Crystal	Symmetry	Functional	r2SCAN Sommerfeld coefficient [mJ/(mol K²)]
AgSSc3	No. 62	r2SCAN with the coupling to phonons	10.14
Nb6RbS8	No. 174	r2SCAN with the coupling to phonons	7.01
AlHf2Tc	No. 225	r2SCAN with the coupling to phonons	4.85
Fr2Rb2Se	No. 166	r2SCAN with the coupling to phonons	6.95
BaPdGe2	Pmmn	r2SCAN with the coupling to phonons	3.83
Ho8Th	No. 139	r2SCAN with the coupling to phonons	52.54
NTaZr	No. 129	r2SCAN with the coupling to phonons	4.63
Tb2InGe2	P4/mbm	r2SCAN with the coupling to phonons	7.91